Calculations on SnGeSeTe (space group R3m) with r2SCAN yield a conventional cell volume (hexagonal axes) of 338.9 Å³ and a number of atoms in the cell of 12.
With HSE06, we obtain for germanium(IV) oxide (GeO2) (space group C2/m, monoclinic) a conventional cell volume (Z = 8) of 258.7 Å³.
Calculations on CdAg3 intermetallic (space group C2/m, monoclinic) with SOGGA yield a conventional cell volume of 136.9 Å³, a number of formula units Z of 2 and a volume per atom of 17.11 Å³.
With PBE, we obtain for Rb4CrS4 (rubidium chromium sulfide) (space group P-421c, tetragonal) a conventional cell volume (18 atoms) of 609.1 Å³.
Calculations on C6Cl2N4S2 (space group P21/c, monoclinic) with r2SCAN+D3(BJ) yield a conventional cell volume (Z = 2) of 426.7 Å³.
With SCAN, we obtain for body-centered cubic vanadium metal a conventional cell volume of 26.30 Å³ and a number of atoms in the cell of 2.
With r2SCAN+rVV10, we obtain for tetragonal lead(II) titanate a conventional cell volume (Z = 1) of 63.25 Å³.
With vdW-DF, we obtain for hexagonal close-packed elemental rubidium a conventional cell volume (2 atoms) of 153.8 Å³.
Calculations on Sr2MgGa7 (space group C222) with HSE12s yield a conventional cell volume (Z = 2) of 436.6 Å³.
With r2SCAN+rVV10, we obtain for Ba4SbPCl2 (space group P2/m) a conventional cell volume of 296.3 Å³ and a number of atoms in the cell of 8.
With r2SCAN+rVV10, we obtain for Y5S6 (yttrium sulfide) (space group C2/m, monoclinic) a conventional cell volume (Z = 2) of 496.8 Å³.
Calculations on Lu2Mg intermetallic (space group P63/mmc, hexagonal) with PBEsol yield a conventional cell volume (Z = 2) of 156.4 Å³ and a volume per atom of 26.06 Å³.
Calculations on Zr6ScGa2P3 (zirconium scandium gallium phosphide) (space group C2/m, monoclinic) with MACE-MPA-0 (machine-learned potential) yield a conventional cell volume of 479.6 Å³ and a number of formula units Z of 2.
Calculations on B19 PtV with r2SCAN+rVV10 yield a conventional cell volume (Z = 2) of 56.76 Å³ and a volume per atom of 14.19 Å³.
Calculations on Mg2RuSi (magnesium ruthenium silicide) (space group P63/mmc, hexagonal) with r2SCAN+rVV10 yield a conventional cell volume (Z = 2) of 133.8 Å³ and a volume per atom of 16.72 Å³.
With r2SCAN+rVV10, we obtain for SrZnH (space group Cmcm) a conventional cell volume (12 atoms) of 256.8 Å³.